First-principles data

| crystal | symmetry | system | functional | surface ionization energy [eV] |
|---|---|---|---|---|
| cadmium pyroborate (Cd2B2O5) | P-1, No. 2 | (10-2) surface plane | r²SCAN | 6.20 |
| BaY2NiO5 | Immm, No. 71 | (011) surface plane, outermost layer half a plane of Ba, subsurface O, from the bulk band edges | HSE | 3.58 |